Computed values

At the r2SCAN with HSE06 band edges level, C at the N position in BaSi$_{6}$ON$_{8}$ (Imm2) (defect at 4d (0, 0.31, 0.81), synthesis conditions under which it forms most readily) (remark: further charges may be stable) shows a defect formation energy of the 0 charge state for E$_{F}$ at the valence band edge of 1.90 eV and a defect formation energy of the -1 charge state for E$_{F}$ at the valence band edge of 3.71 eV.

At the GW (G0W0@r2SCAN) level, Ba(OH)Br·2H$_{2}$O (P4/nmm) shows a calculated energy band gap of 7.96 eV.